Simulation summary

1. Gd3HfO (space group P-4m2, no. 115): HSEsol electronic density of states near the Fermi level (within about 0.4 eV) 0.650 states/eV per atom, largest atomic spin magnetic moment 7.128 μ_B
2. CeHg (space group Pm-3m): HISS electronic density of states near the Fermi level (within about 0.4 eV) 0.745 states/eV per atom, spin polarization around the Fermi energy 25.61 %, largest atomic spin magnetic moment 1.165 μ_B